{"compound": "ErYO2(OH)2", "space_group": "Pm", "method": "DFT-r2SCAN", "average Bader volume of Er [Å^3]": 12.7, "average Bader volume of Y [Å^3]": 12.4, "average Bader volume of O [Å^3]": 14.1, "average Bader volume of H [Å^3]": 2.5}
{"compound": "MgPd2PtB", "space_group": "P4/mmm, #123", "method": "DFT-r2SCAN", "average Bader volume of Mg [Å^3]": 6.0, "average Bader volume of Pd [Å^3]": 18.9, "average Bader volume of Pt [Å^3]": 22.4, "average Bader volume of B [Å^3]": 5.9}
{"compound": "Hf5ZrAl3", "space_group": "P63/mcm, #193", "method": "DFT-r2SCAN", "average Bader volume of Hf [Å^3]": 19.2, "average Bader volume of Zr [Å^3]": 17.9, "average Bader volume of Al [Å^3]": 21.6}
{"compound": "HfNb5C6", "space_group": "C2/m, #12", "method": "DFT-r2SCAN", "average Bader volume of Hf [Å^3]": 10.5, "average Bader volume of Nb [Å^3]": 10.9, "average Bader volume of C [Å^3]": 12.0}
{"compound": "CaRhAuGa2", "space_group": "P4/nmm, #129", "method": "DFT-r2SCAN", "average Bader volume of Ca [Å^3]": 14.1, "average Bader volume of Rh [Å^3]": 24.4, "average Bader volume of Au [Å^3]": 25.0, "average Bader volume of Ga [Å^3]": 16.5}
{"compound": "Y5Ir2In4", "space_group": "Pbam", "method": "DFT-r2SCAN", "average Bader volume of Y [Å^3]": 16.7, "average Bader volume of Ir [Å^3]": 28.6, "average Bader volume of In [Å^3]": 31.2}
{"compound": "YFe2AsN", "space_group": "Cmcm, #63", "method": "DFT-r2SCAN", "average Bader volume of Y [Å^3]": 13.9, "average Bader volume of Fe [Å^3]": 11.6, "average Bader volume of As [Å^3]": 19.5, "average Bader volume of N [Å^3]": 13.6}
{"compound": "CdNiGe2O6", "space_group": "C2/c, #15", "method": "r2SCAN+U", "average Bader volume of Cd [Å^3]": 14.0, "average Bader volume of Ni [Å^3]": 8.8, "average Bader volume of Ge [Å^3]": 7.8, "average Bader volume of O [Å^3]": 13.1}
{"compound": "Cs3Rb3VI8", "space_group": "R-3m, #166", "method": "r2SCAN+U+rVV10", "average Bader volume of Cs [Å^3]": 40.8, "average Bader volume of Rb [Å^3]": 30.2, "average Bader volume of V [Å^3]": 14.4, "average Bader volume of I [Å^3]": 56.8}
{"compound": "CaPdF4", "space_group": "P21/c, #14", "method": "DFT-r2SCAN", "average Bader volume of Ca [Å^3]": 11.7, "average Bader volume of Pd [Å^3]": 14.9, "average Bader volume of F [Å^3]": 13.7}
{"compound": "NbVW2", "space_group": "F-43m", "method": "DFT-r2SCAN", "average Bader volume of Nb [Å^3]": 14.5, "average Bader volume of V [Å^3]": 11.0, "average Bader volume of W [Å^3]": 18.6}
{"compound": "Nb2Co2Au", "space_group": "P4/mbm, #127", "method": "DFT-r2SCAN", "average Bader volume of Nb [Å^3]": 13.4, "average Bader volume of Co [Å^3]": 13.3, "average Bader volume of Au [Å^3]": 20.2}
{"compound": "Ba3AgPdO6", "space_group": "R-3c, #167", "method": "DFT-r2SCAN", "average Bader volume of Ag [Å^3]": 18.4, "average Bader volume of Ba [Å^3]": 22.8, "average Bader volume of Pd [Å^3]": 10.5, "average Bader volume of O [Å^3]": 13.1}
{"compound": "NbZnGaAl", "space_group": "I-4m2, #119", "method": "DFT-r2SCAN", "average Bader volume of Nb [Å^3]": 16.7, "average Bader volume of Zn [Å^3]": 16.6, "average Bader volume of Ga [Å^3]": 16.8, "average Bader volume of Al [Å^3]": 12.6}
{"compound": "Pt2GeBi3", "space_group": "Pm", "method": "r2SCAN+rVV10", "average Bader volume of Pt [Å^3]": 23.7, "average Bader volume of Ge [Å^3]": 18.8, "average Bader volume of Bi [Å^3]": 26.4}
{"compound": "C9H10O4", "space_group": "P1, #1", "method": "r2SCAN+rVV10", "average Bader volume of C [Å^3]": 9.1, "average Bader volume of H [Å^3]": 5.3, "average Bader volume of O [Å^3]": 15.5}